Simulation summary

Q: What does r2SCAN+U give for Sr$_3$FeRhO$_6$ [R$\bar{3}$c]?
A: The volume of the conventional unit cell (hexagonal axes, 66 atoms) is 876.5 Å³ and the volume per atom is 13.28 Å³.

Task: estimate the r2SCAN meta-GGA result for PmScSiO$_5$ [C2/c].
Answer: volume of the unit cell 851.8 Å³ and number of atoms in the cell 64

Q: What does r2SCAN meta-GGA give for La$_8$Au$_2$Ga [C2/m]?
A: The volume of the conventional unit cell is 687.7 Å³, the number of formula units Z is 2 and the volume per atom is 31.26 Å³.

Q: What does HSE06 hybrid DFT give for Ga$_4$GeSb$_2$Se [I$\bar{4}$2m]?
A: The unit-cell volume (16 atoms) is 424.3 Å³.

Task: estimate the DFT (PBE) result for Al$_2$SbAs [P3m1].
Answer: unit-cell volume 106.9 Å³, number of formula units Z 1 and volume per atom 26.73 Å³

Task: estimate the r2SCAN meta-GGA result for LaCuPH [P4/nmm].
Answer: unit cell volume 127.3 Å³ and number of formula units Z 2

Task: estimate the SG4 result for InZn [Pmmn].
Answer: volume of the unit cell 80.64 Å³ and number of formula units Z 2

Task: estimate the r2SCAN+rVV10 result for WHfSe$_4$ [P3m1].
Answer: conventional cell volume (6 atoms) 138.4 Å³ and volume per atom 23.07 Å³